DFT results

When bilayer AlTe is calculated with r2SCAN+rVV10, the normal traction–separation stiffness is 34.5 GPa/nm, the tangential interface stiffness (Kt) is 9.4 GPa/nm and the vertical distance between the layers' facing surface atoms is 3.616 Å. We ran r2SCAN+rVV10 on bilayer ZrNBr (remark: this method failed a lab check: normal stiffness) and found that its normal traction–separation stiffness is 50.0 GPa/nm.